Computed values

[r2SCAN+rVV10 shifted to the HSE06 gap] InMg2AgTe4 in No. 121: n(E ⊥ c) at 589 nm = 3.02, index of refraction along c at a wavelength of 589 nm = 2.95
[DFT-r2SCAN] Nb4Co3Ir in I4/mmm, -4.5% uniaxial strain along [110]: lowest zone-center optical phonon frequency (negative if imaginary) = 50.29 cm^-1
[r2SCAN+rVV10] CrB-type scandium monosilicide, substitutional iron impurity at the scandium site (Fe_{Sc}), 1 of 14 replaced (remark: doubtful: it includes the strain energy of another functional's geometry): substitution energy E_sub = 2.7 eV
[DFT-r2SCAN] BiGaIn4 in No. 123: unscreened free-electron (Drude) plasma energy = 8.42 eV, minimum unscreened plasma energy over polarizations = 7.95 eV, lowest volume plasmon energy Ep = 11.49 eV, negative of the ratio of the real to the imaginary part of the permittivity at 633 nm = 1.9, solar absorptance αs (opaque) = 12 %, T_vis of a 10 nm film = 15 %
[DFT-r2SCAN] half-Heusler NiTbSb, for T = 600 K: median mean free path Λ of thermal energy carriers = 13 nm, median group velocity of heat-carrying phonons = 2.4 km/s, τ_median of heat-conducting phonons = 5.6 ps
[DFT-PBEsol] Cd2ZnCo2La4 in No. 6, +1.5% (001) biaxial strain: density of states N(E) averaged over approximately EF ± 0.2 eV = 0.806 states/eV per atom, energy relative to the unstrained structure = 2.039 meV atom⁻¹, average in-plane stress (tensile positive) = 1.011 GPa
[r2SCAN with HSE06 band edges] MgSi2B12 in No. 62, substitutional nitrogen impurity at the silicon site (N_{Si}), Wyckoff position 4c at (0.08, 0.25, 0.87): emission FWHM at room temperature for hole capture in charge state 0 = 0.44 eV
[DFT-HSE06] YSi3N5 in No. 19, vacancy on the yttrium sublattice (V_{Y}): (-2/-3) triple acceptor level above the valence band = 1.74 eV, (-2/-3) triple acceptor level below the conduction band = 3.41 eV
[r2SCAN+rVV10] NdKGeS4 in No. 4: heat of formation = -1.5 eV atom⁻¹
[DFT-PBEsol] In2Ca2SrAs4 in No. 12: lowest zone-center optical phonon frequency (negative if imaginary) = 58.75 cm^-1
[DFT-r2SCAN] Sn2Al3NiY3 in No. 189 (remark: metallic, and in good metals electrons carry most of the heat): B/G = 1.61, longitudinal sound velocity = 5.13 km/s, S-wave velocity VS = 2.99 km/s, average elastic wave velocity vm = 3.32 km/s, T_Debye = 355 K, κph,min = 0.80 W/mK
[DFT-r2SCAN] AgPd6Nb in No. 123: reflectance at 450 nm = 63 %, reflectance at 550 nm = 66 %, reflectance at 633 nm = 66 %, reflectance at 650 nm = 67 %